Computed values

In on Cd's site in Ba2Cu2Cd2S5 [C2/m] (in the growth that favours it most) was studied in r2SCAN with HSE06 band edges, where its formation energy with Fermi level at valence band top (charge +1) equals -0.49 eV and its formation energy with Fermi level at valence band top (charge -1) equals 2.61 eV.

tetragonal La₂Zn₃Al₅ [P-4m2, No. 115] was studied in r²SCAN, where its formation energy equals -0.46 eV/atom.

FeSiP3O11 [R-3c] (at 300 K) was studied in r2SCAN+U, where its median free path (heat carriers) equals 34 nm, its median speed (heat carriers) equals 3.4 km/s and its median lifetime (heat carriers) equals 10 ps.

Within r²SCAN, rhombohedral Ac₃BiSn₄O₁₄ [R-3m, No. 166] is found to have a hole mass (in the ab plane) of 3.2 m_e and a hole mass (along c) of 2.7 m_e.

monoclinic YAgSn₂Se₄ [P2/m, No. 10] was studied in HSE06+SOC, where its undoped Seebeck coefficient (best conducting, 600 K) equals -308 μV/K, its undoped Seebeck coefficient (best conducting, 900 K) equals -197 μV/K, its undoped Seebeck coefficient (second, 600 K) equals 405 μV/K, its undoped Seebeck coefficient (second, 900 K) equals 318 μV/K, its undoped Seebeck coefficient (third, 600 K) equals 372 μV/K and its undoped Seebeck coefficient (third, 900 K) equals 354 μV/K.

orthorhombic Sc₄BiSe₂ [Cmcm, No. 63] was studied in r²SCAN, where its formation energy equals -1.28 eV/atom.

Within r2SCAN+rVV10 with HSE06 band edges, Ni on In's site in wurtzite InAs [P63mc] (in the growth that favours it most) is found to have a formation energy with Fermi level at valence band top (charge +2) of 2.34 eV, a formation energy with Fermi level at valence band top (charge 0) of 1.76 eV, a formation energy with Fermi level at valence band top (charge -1) of 2.02 eV and a formation energy with Fermi level at valence band top (charge -2) of 3.07 eV.

monoclinic Au₂ScRuO₆ [Pc, No. 7] was studied in r²SCAN, where its largest atomic moment equals 1.39 μB, its magnetisation equals 0.00 T, its size of the spin polarisation at Fermi level equals 33 % and its lead of parallel spins over the best other order equals -117 meV per magnetic atom.

Within r2SCAN+rVV10, triclinic C₂₀H₁₄N₄O₄ [P-1, No. 2] is found to have a theoretical least direct gap of 1.69 eV.

P2-NaCoO₂ was studied in r2SCAN+U, where its nearest neighbours (Co–O) equals 1.93 Å and its nearest neighbours (Na–O) equals 2.32 Å.

Within r2SCAN+rVV10, monoclinic Bi₃Te₂Se₂ [C2/m, No. 12] is found to have a shear modulus of 9.7 GPa, a Young's modulus of 26.5 GPa, a Poisson ratio of 0.37, a density of 7.51 g/cm³, a hydrostatic bulk modulus of 32.3 GPa and a universal anisotropy index of 1.4.

tetragonal Y₅IrIn₄ [P4/mmm, No. 123] was studied in r²SCAN, where its volume equals 25.2 Å³/atom.

triclinic NiGa(BO₃)₂ [P-1, No. 2] was studied in r2SCAN+U, where its electron effective mass equals 2.20 m_e.

MnP2O7 [P63/m] was studied in r2SCAN+U (remark: the magnetic order is undecided), where its largest atomic moment equals 2.58 μB, its magnetisation equals 0.29 T and its lead of parallel spins over the best other order equals 0.0 meV per magnetic atom.

Within vdW-DF-cx, vanadium substituting for titanium in trigonal TiMoSTe₃ [P3m1, No. 156] (1 in 4) (remark: doubtful: the moment doesn't fit the electron count, so bands are partly filled on this k-mesh) is found to have a net spin moment of the cell of 1.453 μB and a largest spin moment on one atom of 1.058 μB.

NbRh3 [Pm-3m] (-1% biaxial strain in the (111) plane) was studied in HISS, where its lowest optical phonon at the zone centre (negative if imaginary) equals 153.8 cm⁻¹.

Within r²SCAN, tetragonal Fe₆Ge₂C [P4/mmm, No. 123] is found to have a resistivity times mean free path along worst axis of 35.1 ×10⁻¹⁶ Ω m² and a spin polarisation of current of 11 %.

monoclinic Zn₃SnSi₂O₈ [C2/m, No. 12] was studied in HSE, where its volume equals 12.9 Å³/atom.

Within r²SCAN, tetragonal Mg₃AgZn₂ [P4/mmm, No. 123] is found to have an interband ε2 (3 eV) of 4.2 and an interband ε2 (5 eV) of 1.6.

monoclinic Sc₆SnTe₅ [C2/m, No. 12] was studied in r2SCAN+rVV10, where its permittivity at 633 nm (ε1) equals 5.3 and its permittivity at 633 nm (ε2) equals 8.9.

The (11-22) surface of ZrPtGa [P-62c] (ending in Pt over ZrPt and, on the other side, ending in Pt over Ga) was studied in r²SCAN, where its mean surface energy equals 1.71 J/m² and its mean tensile surface stress averaged over directions equals 2.1 N/m.

Within WC, the (110) surface of Ir2AuZn3 [P4/mmm] (6.5 Å film) is found to have a density of states within about 0.2 eV of the Fermi level of 0.635 states/eV per atom.

Within r²SCAN, monoclinic LaCrO₄F [C2/m, No. 12] is found to have a vibrational free energy (50 K) of 66 meV/atom, a vibrational free energy (100 K) of 63 meV/atom, a vibrational free energy (200 K) of 50 meV/atom, a vibrational free energy (298 K) of 28 meV/atom, a vibrational free energy (600 K) of -73 meV/atom and a vibrational free energy (1000 K) of -263 meV/atom.

Within HSE, trigonal GeAs₄STe₆ [P-3m1, No. 164] (+1.5% biaxial strain in the (0001) plane) is found to have a theoretical smallest direct gap of 0.571 eV.